Calculated properties

V4NiPd2 (space group Cmmm) | MACE-MPA-0 (machine-learned potential) | heat of formation 0.0 eV/atom
LaNi2Ga2 (space group P4/nmm) | r2SCAN meta-GGA (remark: elastically unstable) | stiffness matrix element C11 170 GPa | stiffness matrix element C12 61.2 GPa | stiffness matrix element C13 90.8 GPa | stiffness matrix element C33 137 GPa | stiffness matrix element C44 -0.9 GPa | stiffness matrix element C66 0.4 GPa
Hg3ZnTe4 (space group Amm2), under an applied pressure of 4 GPa | r2SCAN meta-GGA | volume 31 Å^3/atom
CeAgSb2 (space group P4/nmm) | r2SCAN+rVV10 | density of states at the Fermi level 0.59 per eV per atom
LiMnIn2Cl5 (space group Cmc21) | r2SCAN+U+rVV10 | magnetic moment per atom 0.0 μB per atom
MgZrO3 (space group Pnma) | r2SCAN shifted to the HSE06 gap | photon energy at which the direct absorption coefficient reaches 1 μm⁻¹ 5.82 eV | computed offset of the absorption onset above the band gap 0.17 eV | photon energy at which the direct absorption coefficient reaches 10 μm⁻¹ 6.09 eV | direct optical absorption coefficient α at λ = 589 nm 0.00 per μm | photovoltaic efficiency limit of a 0.5 μm film from direct optical transitions 0.0 %
RhSn4 (space group Ccce) | r2SCAN meta-GGA | plasma energy ħω_p 4.41 eV | root-mean-square Fermi velocity 6.77 ×10⁵ m/s | figure of merit ρ0λ 18.7 ×10⁻¹⁶ Ω m² | minimum plasma frequency 4.03 eV | maximum plasma frequency 4.63 eV | product of bulk resistivity and mean free path (ρ0λ) along the optimal axis 16.9 ×10⁻¹⁶ Ω m²
Rb2LiAlAs2 (space group Ibam) | r2SCAN+rVV10 | EFG tensor eigenvalue Vzz for As -6.68 ×10²¹ V/m² | asymmetry parameter of the electric field gradient at As 0.02 | unsigned quadrupole coupling constant (QCC) of As 50.3 MHz | highest NQR transition frequency for As 25.1 MHz
MgAs2 (space group I4122), electrons in the conduction band | HSE06 + spin-orbit coupling | Seebeck coefficient α for a doping density of 1e+18/cm³ at 300 K -266 μV/K | Seebeck coefficient α for a doping density of 1e+19/cm³ at 300 K -103 μV/K | Seebeck coefficient α for a doping density of 1e+20/cm³ at 300 K -61 μV/K
Fe2Ir9Cu (space group P4/mmm) | r2SCAN meta-GGA | max. atomic-sphere spin moment ms 3.20 Bohr magnetons
MoVTe4 (space group P-3m1), neutral Mo_Te (site 3 of 4), 36-atom simulation cell | r2SCAN+rVV10 (remark: doubtful) | mean outward displacement of first-shell atoms from the defect site 0.216 Å | largest atomic shift in the host crystal 0.271 Å
Ba2Ca2OSe2F2 (space group I4/mmm) | r2SCAN meta-GGA | electron density-of-states effective mass 0.67 mₑ | Nc at 300 K 1.4e+19 cm⁻³ | energy offset of the second conduction band from the first 0.22 eV | hole effective mass mp* 3.3 mₑ | density of states effective mass of holes 8.1 mₑ | effective DOS Nv (T = 300 K) 5.7e+20 cm⁻³